DFT results

hybrid DFT (HSE06) run on SrMnCoP2 in I-4m2, No. 119 finished: unit cell volume (10 atoms) = 161.8 Å³
DFT (r2SCAN) run on K2PdF4 in I4/mmm finished: unit cell volume = 254.4 Å³, number of formula units Z = 2, volume per atom = 18.17 Å³